First-principles data

According to r2SCAN, ZrTi2Ge (space group Cmcm) has a unit cell volume of 288.8 Å³ and a number of formula units Z of 4.

According to revPBE+D3, B1 sodium bromide has a unit cell volume of 204.6 Å³ and a number of formula units Z of 4.

At the PBEsol level, CaZnAl2 (space group No. 166) shows a unit cell volume (hexagonal axes, Z = 3) of 257.1 Å³ and a volume per atom of 21.43 Å³.

According to HSEsol, Na2AuSb (space group No. 63) has a unit cell volume (Z = 4) of 405.8 Å³.

According to LDA, WAu5 (space group No. 65) has a unit cell volume (Z = 2) of 197.1 Å³.

At the r2SCAN level, L10 PtZn shows a unit cell volume (2 atoms) of 28.30 Å³.

According to r2SCAN, A15 V3Pt has a unit cell volume of 109.8 Å³ and a number of formula units Z of 2.

According to PBEsol, CoSn4 (space group No. 142) has a unit cell volume of 866.9 Å³ and a number of formula units Z of 8.

At the PET-OMAD-S+D3(BJ) (machine-learned potential) level, Al4SeS3Te2 (space group No. 8) shows a unit cell volume of 482.1 Å³ and a number of formula units Z of 2.

According to HSEsol, LaCdAlS4 (space group No. 82) has a unit cell volume (14 atoms) of 314.4 Å³.

According to PBE+U, KFeW2O8 (space group No. 164) has a unit cell volume (12 atoms) of 213.6 Å³.

According to r2SCAN+U, LiLa7Ni8O16(O2)8 (space group P1) has a unit cell volume of 624.0 Å³, a number of atoms in the cell of 48 and a volume per atom of 13.00 Å³.

At the BLYP level, Cs2KInCl6 (space group No. 148) shows a unit cell volume (hexagonal axes) of 1101 Å³, a number of formula units Z of 3 and a volume per atom of 36.71 Å³.

According to r2SCAN, TiNiCuAl (space group No. 216) has a unit cell volume of 206.3 Å³ and a number of atoms in the cell of 16.

According to LDA, platinum has a unit cell volume (4 atoms) of 58.88 Å³.

According to PBE, Ba2ZrNbO6 (space group P4/mmm) has a unit cell volume (10 atoms) of 146.4 Å³.

At the PET-OMat-S (machine-learned potential) level, Sr3Fe2PbO9 (space group P-3m1) shows a unit cell volume of 197.1 Å³ and a number of atoms in the cell of 15.

According to SOGGA, CdSn4Te5 (space group No. 87) has a unit cell volume (20 atoms) of 593.0 Å³.

According to PET-OMat-S (machine-learned potential), Nb3MoRu (space group No. 63) has a unit cell volume of 336.8 Å³, a number of atoms in the cell of 20 and a volume per atom of 16.84 Å³.

At the r2SCANh level, OsW23N48 (space group C222) shows a unit cell volume of 2958 Å³ and a number of formula units Z of 2.

According to PBEsol, VMnPd6 (space group No. 123) has a unit cell volume (8 atoms) of 113.3 Å³ and a volume per atom of 14.16 Å³.

According to PBEsol, Ba3AlO4F (space group I4/mcm) has a unit cell volume of 593.6 Å³ and a number of formula units Z of 4.

At the BEEF-vdW level, Ru5Pt (space group No. 189) shows a unit cell volume (6 atoms) of 85.14 Å³ and a volume per atom of 14.19 Å³.

At the PBE level, Li6S2ClI (space group P4/mmm) shows a unit cell volume of 202.7 Å³ and a number of formula units Z of 1.

At the r2SCAN level, SrCaSSe (space group No. 160) shows a unit cell volume (hexagonal axes) of 323.1 Å³, a number of formula units Z of 3 and a volume per atom of 26.93 Å³.

At the OFR2 level, Cr2O (space group No. 60) shows a unit cell volume of 114.3 Å³ and a number of atoms in the cell of 12.

According to GFN1-xTB (tight binding), Al4As3P (space group Cm) has a unit cell volume of 344.5 Å³ and a number of formula units Z of 2.

According to r2SCAN, Sc4ZrC4 (space group No. 87) has a unit cell volume of 261.2 Å³ and a number of atoms in the cell of 18.

According to r2SCAN, Cu2HgIn2S5 (space group No. 8) has a unit cell volume (Z = 2) of 442.6 Å³ and a volume per atom of 22.13 Å³.

At the SevenNet-0+D3(BJ) (machine-learned potential) level, C5H10N2S2 (space group No. 15) (remark: doubtful: it relaxed to a cell whose proportions differ from the given one's by over 8%) shows a unit cell volume (76 atoms) of 633.7 Å³.

At the r2SCAN+D3 level, monoclinic sodium metathioantimonite (space group No. 15) shows a unit cell volume of 375.4 Å³ and a number of formula units Z of 4.

At the r2SCAN+rVV10 level, Ba3AuP (space group No. 11) shows a unit cell volume of 435.8 Å³, a number of formula units Z of 2 and a volume per atom of 43.58 Å³.